DFT results

compound	symmetry	case	functional	remark	result
MnHBr4	P-1	-	r2SCAN+U+rVV10 shifted to the HSE06 gap	-	theoretical energy difference ΔE (absorption onset minus band gap) 0.20 eV; direct absorption onset at α = 10 μm⁻¹ 1.72 eV; α_dir(589 nm) 16 per μm; η_max of an ideal 0.5 μm thick solar cell (direct transitions only) 25.9 %
NaZn2(SO3)2(OH)·H2O	P-1	-	r2SCAN+rVV10	-	Zn 3d PDOS per atom integrated over occupied states 10; VBM-referenced center of mass of the occupied Zn 3d partial DOS -4.42 eV; H 1s PDOS per atom integrated over occupied states 0.3; VBM-referenced center of mass of the occupied H 1s partial DOS -7.52 eV; S 3p PDOS per atom integrated over occupied states 2.1; VBM-referenced center of mass of the occupied S 3p partial DOS -5.31 eV
wurtzite GaN	P63mc	As on N's site next to interstitial Be	HSE	the host may rearrange around As_N–Be_i(0)	association energy for (As(N)-Be(i))^0 formed from As(N)^0 + Be(i)^2+ + 2 e⁻ (positive means attraction) 0.43 eV
CuZnW2O8	P-1	-	r2SCAN, with HSE06's ε∞	-	static relative permittivity 17
Mg4MnO5	I4/m	-	r2SCAN+rVV10	-	density 4.05 g/cm^3; energy above the lowest-energy combination of other phases 20 meV atom⁻¹; cohesive energy 5.29 eV atom⁻¹
La3AgSn2	Pnma	-	r²SCAN	-	La 5d PDOS per atom integrated over occupied states 2.1; band center ε_5d − E_F of occupied La states -1.69 eV; La 4f PDOS per atom integrated over occupied states 0.1; band center ε_4f − E_F of occupied La states -1.25 eV; Ag 4d PDOS per atom integrated over occupied states 9.7; band center ε_4d − E_F of occupied Ag states -5.31 eV
ScAgTeSe	P2/m	-	PET-MAD-S 1.6 (machine-learned potential)	-	volume per atom 24 Å3/atom
YFe2GeP	I4mm	-	r²SCAN	-	D(E) averaged from about 0.4 eV below to about 0.4 eV above E_F 0.595 states/eV per atom
Mg2Al2Se3Te2	P-3m1	sheet, 2 layers	HISS	-	electron band mass 0.26 m_e
amorphous B64Si31Sr5 oxide	-	-	r²SCAN	a learned potential made the glass	static relative permittivity ε_r 4.111
Hf7ZrO16	P1	Nb on Zr's site	r2SCAN with HSE06 band edges	-	PL FWHM (300 K, hole capture, initial charge 0) 0.65 eV
Li2ZrO3	Cmmm	-	WC	-	volume per atom 11 Å3/atom
Zr6PtO	P-1	-	r²SCAN	-	ratio of absorption cross-section to particle volume for a small sphere suspended in water at wavelengths of 400 to 700 nm 14 μm²/μm³; ratio of absorption cross-section to particle volume for a small sphere suspended in water at wavelengths of 700 to 1350 nm 4.7 μm²/μm³
Tl2PaBr6	P21/c	-	r2SCAN+rVV10 shifted to the HSE06 gap	-	principal refractive index at 589 nm (19° from a) 1.96; refractive index along the b axis at 589 nm 1.97; refractive index at 589 nm at 53° to the c axis 1.97
NaNi2In2	C2/m	using the SrNi2In2 cell parameters	r²SCAN	-	D(E) averaged from about 0.2 eV below to about 0.2 eV above E_F 0.566 states/eV per atom; arithmetic mean of the Voigt and Reuss shear moduli 18.96 GPa; VRH Young's modulus 48.43 GPa; Poisson's ratio (Hill) 0.277; polycrystalline longitudinal sound velocity 3.270 km/s; polycrystalline transverse sound velocity 1.815 km/s
LiMn(SO4)(OH)	P21/c	-	HSE	-	electronic dielectric constant 2.58; n 1.61; double refraction 0.015; electronic zero-frequency reflectivity R(0) 0.054; electronic polarizability 7.86 Å³ per formula unit
Cs3NaTh2Se6	C2/m	-	r2SCAN+rVV10	-	main component V_zz of the EFG tensor at Na 0.29 ×10²¹ V/m²; EFG asymmetry parameter η at the Na site 0.56; absolute value of eQV_zz/h at the sodium nucleus 0.733 MHz; highest NQR transition frequency for Na 0.386 MHz; main component V_zz of the EFG tensor at Th 7.26 ×10²¹ V/m²; EFG asymmetry parameter η at the Th site 0.12
LuMoO4I	C2/m	-	PET-MAD-S 1.6 (machine-learned potential)	-	lowest optical-branch frequency at the BZ center (negative for an imaginary mode) 32.90 cm^-1
Zr4CoIr	I422	-	r²SCAN	-	density of states at the Fermi energy including spin-orbit interaction 0.95 per eV per atom; spin-orbit-corrected cohesive energy E_coh 6.01 eV atom⁻¹
Sc6NiRu2Ir3	C2/m	[010] axis strained uniaxially by +2%	r²SCAN	-	lattice parameter along the a axis 8.968 Å; lattice parameter b 6.547 Å; lattice constant c 7.095 Å; density 9.313 g/cm^3; average nearest-neighbor distance 2.769 Å; shortest bond length from Ir to its first coordination sphere 2.768 Å
Cd4Hg2Se5Te	Cm	neutral mercury-site vacancy (V(Hg)) (next to 3 Se and 1 Te), periodic cell with 36 atoms	TASK	-	theoretical largest spacing between adjacent energy levels near the Fermi level 1.358 eV; theoretical occupied-unoccupied gap 0.000 eV
ZnRh2SiS6	Imm2	-	r2SCAN+rVV10	-	volume per atom 18 Å3/atom
CaMgSn2Se4	P2/m	-	HSE	-	theoretical smallest valence-to-conduction band separation at the same k-point 0.85 eV; theoretical band gap in the presence of spin-orbit coupling 0.76 eV; theoretical lowest direct energy gap with spin–orbit effects 0.81 eV
Pmc21 ScAlN2(010) [wurtzite (10-10)] on Ia-3 In2O3(100)	-	-	r2SCAN+rVV10	-	shortest interatomic distance across the interface 1.96 Å
Ta4Mo3Fe	Pmmm	-	r²SCAN	-	single-crystal elastic constant C11 389 GPa; single-crystal elastic constant C12 140 GPa; single-crystal elastic constant C13 144 GPa; single-crystal elastic constant C22 353 GPa; single-crystal elastic constant C23 187 GPa; single-crystal elastic constant C33 357 GPa
TlPdF6	P-1	-	r2SCAN+rVV10	-	bulk modulus B 43 GPa
BaCuMgF7	P21/c	-	r2SCAN shifted to the HSE06 gap	-	direct absorption onset at α = 1 μm⁻¹ 3.67 eV; theoretical energy difference ΔE (absorption onset minus band gap) 0.14 eV; direct absorption onset at α = 10 μm⁻¹ 4.08 eV; α_dir(589 nm) 0.00 per μm; η_max of an ideal 0.5 μm thick solar cell (direct transitions only) 0.6 %
Ir2B	P63/mmc	-	r²SCAN	-	shortest Ir–B bond length 2.17 Å
Ti5Pt6Cu	Immm	-	r²SCAN	-	volume per atom 15 Å3/atom
BaGeN2	Cmce	-	r²SCAN	-	energy separation between the two highest valence bands 0.09 eV
MoN	P63/mmc	at 4.5 GPa	GGA-PBEsol	-	electrical resistivity at 300 K 14 μΩ·cm
Nb4Fe3Ge	Im-3m	-	r²SCAN	-	density 8.34 g/cm^3; energy above the lowest-energy combination of other phases 171 meV atom⁻¹; cohesive energy 5.49 eV atom⁻¹; DOS at the Fermi level 0.72 per eV per atom